DFT results

We ran r2SCAN+rVV10 on WPdNi2 (I-4m2) and found that its unit cell volume (Z = 2) is 100.6 Å³.
When rock-salt lutetium monosulfide (Fm3̄m, No. 225) is calculated with DFT (r2SCAN), the unit cell volume (Z = 4) is 154.1 Å³.
When TiRuP2 (P-6m2) is calculated with DFT (r2SCAN), the unit cell volume (4 atoms) is 58.64 Å³.
We ran DFT-LDA on Sc₂Si (P6₃/mmc, No. 194) and found that its unit cell volume (6 atoms) is 107.5 Å³.
When MgPbS₂ (R3m, No. 160) is calculated with MACE-MPA-0 (machine-learned potential), the unit cell volume (hexagonal axes, Z = 3) is 348.9 Å³.
When Ir2Ni (P-3m1) is calculated with DFT-LDA, the unit cell volume (3 atoms) is 38.58 Å³.
When Al₃GaAs₄ (P3̄m1, No. 164) is calculated with GFN1-xTB (tight binding) (remark: doubtful: it relaxed to a cell whose proportions differ from the given one's by over 8%), the unit cell volume is 140.1 Å³ and the number of atoms in the cell is 8.
We ran DFT (r2SCAN) on Cs3PdH5 (P4/mbm) and found that its unit cell volume is 418.5 Å³ and its number of formula units Z is 2.
When BeCd₄Te₅ (R3m, No. 160) is calculated with DFT (r2SCAN), the unit cell volume (hexagonal axes) is 981.9 Å³, the number of atoms in the cell is 30 and the volume per atom is 32.73 Å³.
We ran LAK on cubic perovskite calcium titanate and found that its unit cell volume is 58.53 Å³ and its number of formula units Z is 1.
We ran DFT (r2SCAN) on Ga₅Hf₃ (Cmcm, No. 63) and found that its unit cell volume is 549.4 Å³ and its number of atoms in the cell is 32.
When Al₂PtTa (I4/mmm, No. 139) is calculated with DFT (PBE), the unit cell volume (Z = 2) is 127.5 Å³.
When IrK₃F₈ (I4/mmm, No. 139) is calculated with DFT (r2SCAN), the unit cell volume is 376.3 Å³ and the number of formula units Z is 2.
When Li₅PSe (P4/mmm, No. 123) is calculated with hybrid DFT (HSE06), the unit cell volume is 104.7 Å³, the number of atoms in the cell is 7 and the volume per atom is 14.96 Å³.
When chalcopyrite magnesium silicon arsenide is calculated with MACE-MPA-0 (machine-learned potential), the unit cell volume is 384.7 Å³ and the number of formula units Z is 4.
We ran r2SCAN+D3(BJ) on HfPt2SeS4Te (Cm) and found that its unit cell volume is 393.6 Å³ and its number of atoms in the cell is 18.
When La2Ni2GaAs (P-6m2) is calculated with hybrid DFT (HSE06), the unit cell volume (6 atoms) is 126.6 Å³ and the volume per atom is 21.09 Å³.
When Cu2ZnSiSSe3 (Cm) is calculated with PBE0, the unit cell volume is 329.5 Å³ and the number of atoms in the cell is 16.
When TaPt3 (P21/m) is calculated with hybrid DFT (HSE06), the unit cell volume is 247.7 Å³ and the number of atoms in the cell is 16.
When V₅S₄ (I4/m, No. 87) is calculated with DFT (PBEsol), the unit cell volume (Z = 2) is 244.7 Å³.
When NbSnSr₂O₆ (P4/mmm, No. 123) is calculated with r2SCAN+rVV10, the unit cell volume is 132.6 Å³, the number of formula units Z is 1 and the volume per atom is 13.26 Å³.
When CoCr₃NbTa (P2/m, No. 10) is calculated with DFT (PBEsol), the unit cell volume (Z = 2) is 157.5 Å³.
When CaYCuS3 (Pnma) is calculated with DFT (r2SCAN), the unit cell volume is 511.0 Å³ and the number of atoms in the cell is 24.
We ran rev-vdW-DF2 on TaMoSSe3 (P3m1) and found that its unit cell volume is 123.5 Å³ and its number of atoms in the cell is 6.
When Co₅Ir₄ (I4/mmm, No. 139) is calculated with r2SCAN+rVV10, the unit cell volume (Z = 2) is 222.3 Å³ and the volume per atom is 12.35 Å³.
We ran DFT (r2SCAN) on Sc4Mn2Cu3C3 (C2/c) and found that its unit cell volume (Z = 4) is 672.5 Å³.
We ran DFT (r2SCAN) on RuMnTiZr₃O (F4̄3m, No. 216) and found that its unit cell volume (112 atoms) is 1799 Å³.
We ran hybrid DFT (HSE06) on SnCdAu₂Te₄ (I4̄2m, No. 121) and found that its unit cell volume is 531.7 Å³, its number of formula units Z is 2 and its volume per atom is 33.23 Å³.
When P₄Se₅ (P2₁, No. 4) is calculated with r2SCAN+rVV10, the unit cell volume is 481.9 Å³ and the number of formula units Z is 2.
When Cu₄NbTi (F4̄3m, No. 216) is calculated with SevenNet-0 (machine-learned potential), the unit cell volume is 321.5 Å³ and the number of formula units Z is 4.
We ran PBEsol+D3(BJ) on In₂SeS (Pmn2₁, No. 31) (remark: doubtful: it relaxed to a cell whose proportions differ from the given one's by over 8%) and found that its unit cell volume (8 atoms) is 182.8 Å³ and its volume per atom is 22.85 Å³.
When KHBr₂ (P6₃/mmc, No. 194) is calculated with hybrid DFT (HSE06), the unit cell volume (8 atoms) is 299.0 Å³ and the volume per atom is 37.37 Å³.